Simulation summary

* 2D heterostructure BiOI/GeI2: r2SCAN+rVV10 binding energy 10.47 meV/Å², spacing 3.761 Å
* Sr2Cu4Ga3Ge (strontium copper gallium germanide) [#115]: r2SCAN states at the Fermi level per eV per atom of its element (Sr 4d) 0.46, states at the Fermi level per eV per atom of its element (Cu 3d) 0.12, states at the Fermi level per eV per atom of its element (Ga 4s) 0.060, states at the Fermi level per eV per atom of its element (Ga 4p) 0.59, states at the Fermi level per eV per atom of its element (Ge 4s) 0.051, states at the Fermi level per eV per atom of its element (Ge 4p) 0.35
* Cl2 Fe1 In1 O2 [#25]: r2SCAN+U+rVV10 shifted to the HSE06 gap refractive index at long wavelengths 1.98, electronic permittivity 3.93, refractive index at 589 nm 2.06, birefringence at long wavelengths 0.075, birefringence at 589 nm 0.092, Abbe number 16
* I1 Nb2 Te6 [#14]: HSE06 computed layer band gap 1.30 eV
* Ta5MoMn4 [P4/mmm]: r2SCAN states at the Fermi level per eV per atom of its element (Ta 5d) 0.22, states at the Fermi level per eV per atom of its element (Mo 4d) 1.46, states at the Fermi level per eV per atom of its element (Mn 3d) 0.49
* high-cristobalite aluminum orthophosphate: r2SCAN computed least direct gap 6.04 eV
* Cd3BeS4 (cadmium beryllium sulfide) [#31], temperature: 300: Boltzmann equation in the hybrid HSE06 mean lattice thermal conductivity at 300 K by the Boltzmann equation in HSE06 6.50 W/(m K), lattice thermal conductivity in HSE06 at 300 K in the worst direction 6.20 W/(m K), ratio of the lattice thermal conductivity in HSE06 at 300 K in the best direction to that in the worst 1.09, mean width of the phonons, as a share of their frequency, in HSE06 at 300 K 1.2 %, share of the lattice thermal conductivity that is tunnelling between modes at 300 K by the Boltzmann equation in HSE06 1.58 %
* Th2Ni2Te (thorium nickel telluride) [#12]: r2SCAN states at the Fermi level per eV per atom of its element (Th 6d) 0.44, states at the Fermi level per eV per atom of its element (Th 5f) 0.10, states at the Fermi level per eV per atom of its element (Ni 3d) 0.16, states at the Fermi level per eV per atom of its element (Te 5s) 0.004, states at the Fermi level per eV per atom of its element (Te 5p) 0.051
* CaBi2PtO6 (calcium bismuth platinum oxide) [#146]: r2SCAN (remark: elastically unstable) elastic constant (C15) -23.3 GPa
* La2Al7 [P-3m1]: r2SCAN shear modulus 47.7 GPa, Young's modulus 117 GPa, Poisson ratio 0.23, density 4.06 g/cm³, hydrostatic bulk modulus 72.5 GPa, universal anisotropy index 0.09
* As2 Bi1 O8 Y1 [#119]: r2SCAN bulk modulus 130 GPa
* Ca2EuZn2Ga intermetallic [#139]: PBEsol energy of mixing from Ca3Zn2Ga and Eu3Zn2Ga in the P4/mmm structure -8.446 meV/atom, Poisson's ratio (Hill average) 0.231, longitudinal speed of sound in a polycrystal 3.869 km/s, transverse speed of sound in a polycrystal 2.289 km/s, elastic Debye temperature 262.5 K